Computed values

orthorhombic F3Sb [Ama2] / MACE-MPA-0+D3(BJ) (machine-learned potential) / unit cell volume: 269.7 Å³ / number of formula units Z: 4
spinel Fe2MnO4 / vdW-DF2 / unit cell volume (Z = 8): 635.6 Å³
tetragonal FeMnNi2 [I-4m2] / CHGNet 0.3.0 (machine-learned potential) (remark: not the ground state) / unit cell volume: 90.84 Å³ / number of formula units Z: 2 / volume per atom: 11.36 Å³
tetragonal Br6KRbSe [I-4m2] / PET-OMat-S (machine-learned potential) / unit cell volume (18 atoms): 631.2 Å³ / volume per atom: 35.07 Å³
orthorhombic CN2Zn5 [C222] / r²SCAN+rVV10 / unit cell volume (Z = 20): 2138 Å³
ordered inverse spinel Mg2O4Ti / r²SCAN / unit cell volume: 300.2 Å³ / number of atoms in the cell: 28
tetragonal GeO6TeZn [P4_2nm] / r²SCAN / unit cell volume (Z = 2): 187.2 Å³
rhombohedral NaSbSe2 [R-3m] / PET-OMat-S (machine-learned potential) / unit cell volume (hexagonal axes): 317.6 Å³ / number of formula units Z: 3 / volume per atom: 26.47 Å³